Computed values

MgCuP (Pnma), (100) surface, ending in Mg over Cu by r2SCAN -> outward displacement of the outermost Mg atoms relative to the slab centre -0.32 Å
cubic Nb2MoAl (Fm-3m) by r2SCAN (remark: without LO-TO splitting) -> ω_max(Γ) 322 cm-1
CrF6 (R-3) by r2SCAN+rVV10 -> lowest Γ-point phonon frequency excluding acoustic modes (imaginary reported as negative) 104.5 cm-1
trigonal YPt2CuSi2 (P-3m1) by r2SCAN -> interband contribution to ε_2 at 3 eV 7.7, interband contribution to ε_2 at 5 eV 8.9
monoclinic IrPt3B2 (C2/m) by r2SCAN -> Ir 5d partial density of states at the Fermi level per eV per Ir atom 0.42, Pt 5d partial density of states at the Fermi level per eV per Pt atom 0.29, B 2p partial density of states at the Fermi level per eV per B atom 0.087
CaYNi2In4 (Amm2) by r2SCAN -> stiffness matrix element C11 120 GPa, stiffness matrix element C12 71.3 GPa, stiffness matrix element C13 49.1 GPa, stiffness matrix element C22 128 GPa, stiffness matrix element C23 50.9 GPa, stiffness matrix element C33 107 GPa
cubic Ba6ZrO8 (Fm-3m), temperature: 300 K by r2SCAN -> third-order anharmonic force in classically sampled thermal configurations as a percent of the harmonic force 18, percent 4-phonon contribution to τ⁻¹ of heat-carrying phonons 12, tunnelling contribution as a percentage of thermal conductivity 21
Hf2ON2 (P1), interstitial N by r2SCAN with HSE06 band edges (remark: further charges may be stable) -> unpaired electron count at charge +3 0.00, unpaired electron count at charge +1 0.00, unpaired electron count at charge 0 1, unpaired electron count at charge -1 0.00, unpaired electron count at charge -3 0.00
Gd2NiO4 (I4/mmm) by r2SCAN+U -> hull distance 144 meV/atom, mass density 8.44 g/cm3
Mo2N (Pmmn) by r2SCAN -> net magnetization 0.00 μ_B/atom
CuPt-ordered InGaP2 (R3m), holes in the valence band by HSE06+SOC -> maximum power factor per unit relaxation time (PF/τ) for Seebeck magnitudes ≥ 100 μV/K at 300 K 8.8 ×10¹⁰ W/(m K² s), maximum power factor per unit relaxation time (PF/τ) for Seebeck magnitudes ≥ 100 μV/K at 600 K 31 ×10¹⁰ W/(m K² s)
orthorhombic AcPtSn2 (Cmcm) by r2SCAN -> density of states at the Fermi level 0.38 per eV per atom
tetragonal Ti2MnTl (P4/mmm) by r2SCAN -> mean atomic volume 16.4 Å3/atom
tetragonal CuAl2AsSe2 (I-4m2) by r2SCAN -> electron–LO-phonon coupling constant α_e 0.250, polaron binding energy E_pol (electron) 11 meV, electron polaron mass 0.23 m_0, Fröhlich polaron coupling constant for holes 0.476, polaronic binding energy of a hole 20 meV, polaron-renormalised hole mass 0.82 m_0
4H-SiC (P63mc), Sc on Si's site next to a vacancy of Si by HSE06 (remark: Sc_Si–v_Si(0) can rearrange into a lower defect; the host may rearrange around Sc_Si–v_Si(0); Sc_Si–v_Si can rearrange into a lower defect; shallow levels aren't counted) -> most positive stable net charge 0 e
KCu4AsS4 (P21) by rev-vdW-DF2 -> cell parameter a 6.499 Å, unit cell dimension b 6.382 Å, unit cell dimension c 9.562 Å, crystallographic angle β 102.48 deg